Computed values

Calculations on monoclinic CuAgB₂S₂Se₂ (space group C2, monoclinic) with PET-OMat-S (machine-learned potential) yield a unit cell volume (Z = 2) of 268.2 Å³ and a volume per atom of 16.76 Å³.